With r2SCAN meta-GGA, we obtain for MgTaPt2 (space group Pmm2) a mean Bader charge (Mg) of 1.63 e, a mean Bader charge (Ta) of 1.39 e and a mean Bader charge (Pt) of -1.51 e.
With r2SCAN meta-GGA, we obtain for ScCuSi (space group P6_3mc) an interband ε2 (0.5 eV) of 1.3, an interband ε2 (0.75 eV) of 9.4, an interband ε2 (1 eV) of 19, an interband ε2 (1.25 eV) of 16, an interband ε2 (1.5 eV) of 15 and an interband ε2 (2 eV) of 38.
Calculations on the (001) surface plane of low-temperature trivanadium pentoxide with r2SCAN+U+rVV10 yield a surface ionization energy of 5.2 eV.
Calculations on CuPdCl6 (space group C2/m) with r2SCAN+rVV10 yield a hole mass (along [101]) of 0.74 m_e and a hole mass (along [10−1]) of 2.4 m_e.
With r2SCAN+rVV10 with HSE06 band edges, we obtain for the VSe2/1L-GaSe contact (remark: this method failed a lab check: a barrier's change between two contacts, against spectra) an electron barrier of 1.74 eV and a hole barrier of 1.25 eV.
With r2SCAN meta-GGA, we obtain for Nb4VB6 (space group Cmmm) a field gradient Vzz (V) of -3.88 ×10²¹ V/m², a field gradient's asymmetry (V) of 0.38, a quadrupole coupling size (V) of 4.88 MHz and a highest NQR line (V) of 1.03 MHz.
Calculations on Gd4Au2O9 (space group Pbcn) with r2SCAN meta-GGA yield a hole mass (along c) of 3.3 m_e, a hole mass (along a) of 5.6 m_e and a hole mass (along b) of 28 m_e.
Calculations on TlNiInCl6 (space group P312) with r2SCAN+U+rVV10 yield a quadrupole coupling size (Cl) of 22.0 MHz and a highest NQR line (Cl) of 11.5 MHz.
Calculations on glassy Ta0.52Ga0.35Nb0.13O2.15 with r2SCAN+rVV10 (remark: a learned potential made the glass) yield a density of 6.29 g/cm³.
With r2SCAN+rVV10, we obtain for a 2D sheet of BiSbTe3 a hole mass (harmonic mean over directions) of 0.462 m_e.
Calculations on Sc3Ir2Si4 (space group C2/m) with r2SCAN meta-GGA yield a permittivity at 633 nm (ε1) of 4.8 and a permittivity at 633 nm (ε2) of 18.
Calculations on CaNiCo2O6 (space group Cm) (temperature: 300) with HSE06 hybrid DFT yield a lattice thermal conductivity in its best direction at 300 K by the Boltzmann equation in HSE06 of 56.28 W/(m K), a mean lattice thermal conductivity with one isotope of each element at 300 K by the Boltzmann equation in HSE06 of 40.87 W/(m K), a share of the heat-carrying phonons' scattering that is by four-phonon collisions at 300 K by the Boltzmann equation in HSE06 of 5.0 %, a free path beyond which half of the heat is carried at 300 K by the Boltzmann equation in HSE06 of 54.7 nm, a lattice thermal conductivity along a at 300 K by the Boltzmann equation in HSE06 of 56.28 W/(m K) and a lattice thermal conductivity along b at 300 K by the Boltzmann equation in HSE06 of 51.89 W/(m K).